Computed values

Crystal	Space group	Method	Result
Cd12PbS16Zn3	I-43m	r2SCANh	calculated fundamental gap including spin–orbit effects 1.98 eV; calculated density 4.78 g/cm³; decomposition energy (negative if stable) 34 meV per atom
ordered ZrSI0.5Br0.5	Pmm2	HSE06	calculated fundamental gap including spin–orbit effects 0.00 eV